DFT results

1. SrGaGe3 [P21/m]: DFT-r2SCAN average Bader charge of Sr 1.38 e, average Bader charge of Ga 0.25 e, average Bader charge of Ge -0.54 e
2. PtPd2MgB [P4/mmm]: DFT-r2SCAN average Bader charge of Mg 1.64 e, average Bader charge of Pd -0.44 e, average Bader charge of Pt -0.93 e, average Bader charge of B 0.18 e
3. TiCoRhGe [F-43m]: DFT-r2SCAN average Bader charge of Ti 1.42 e, average Bader charge of Co -0.15 e, average Bader charge of Rh -1.11 e, average Bader charge of Ge -0.17 e
4. Cu4PtNb [F-43m]: DFT-r2SCAN average Bader charge of Nb 1.43 e, average Bader charge of Pt -0.97 e, average Bader charge of Cu -0.12 e